Simulation summary

Compound, Symmetry, Method, Remark, Phonon free energy at 50 K [meV/atom], Phonon free energy at 100 K [meV/atom], Phonon free energy at 200 K [meV/atom], Phonon free energy at 298 K [meV/atom], Phonon free energy at 600 K [meV/atom], Phonon free energy at 1000 K [meV/atom]
RhSmSr3O6, R-3c, r2SCAN meta-GGA, -, 52, 50, 39, 19, -82, -272
Ga2Pd2La, P4/nmm, r2SCAN meta-GGA, -, 21, 15, -12, -50, -211, -485
Eu(OH)3, P63/m, r2SCAN meta-GGA, "Force constants that were fitted to randomly displaced supercells do give a clearly imaginary mode, which these waves may have missed", 159, 158, 150, 136, 62, -82
GaLiI3, P2_1/m, r2SCAN+rVV10, -, 19, 11, -20, -63, -237, -527
FeO, C2/c, r2SCAN+U, -, 53, 52, 42, 24, -72, -256
In7GaO12, C2/c, r2SCAN meta-GGA, -, 62, 60, 51, 34, -54, -228
ZnPtSc, Cmcm, r2SCAN meta-GGA, -, 27, 23, 2, -31, -173, -422
ScNiTeO6, P4_2nm, r2SCAN+U, -, 72, 71, 64, 50, -27, -185
CdHgS2, R3m, r2SCAN+rVV10, -, 27, 19, -8, -46, -204, -474
C3H5N9, P-1, r2SCAN+rVV10, -, 194, 193, 187, 178, 132, 32
Ti8CN7, Fm-3m, r2SCAN meta-GGA, -, 75, 75, 70, 58, -12, -160
Ba3Te2Se, P-3m1, r2SCAN+rVV10, -, 15, 6, -26, -70, -251, -551
LiP, P2_1/c, r2SCAN meta-GGA, -, 49, 47, 37, 17, -83, -273
DyCsS2, P6_3/mmc, r2SCAN+rVV10, -, 28, 22, 0.0, -33, -179, -432
H3PO4, P21/c, r2SCAN+rVV10, -, 172, 170, 164, 153, 96, -21
inverse perovskite Sr3GeO, Pnma, r2SCAN+rVV10, -, 28, 23, 0.0, -34, -180, -433
MoCa3N3, Cmcm, r2SCAN meta-GGA, -, 55, 54, 43, 25, -71, -255
FeB, Cmcm, r2SCAN meta-GGA, -, 77, 77, 71, 59, -13, -161
Fe2CaP2, I4/mmm, r2SCAN meta-GGA, -, 43, 41, 28, 5, -106, -311
Bi2Ge3Se6, R3m, r2SCAN+rVV10, -, 19, 12, -16, -55, -222, -502
MnCuCs2Cl6, P4/nmm, r2SCAN+U+rVV10, -, 24, 18, -7, -43, -198, -463
SrAu5, P6/mmm, r2SCAN meta-GGA, -, 14, 4, -31, -77, -265, -574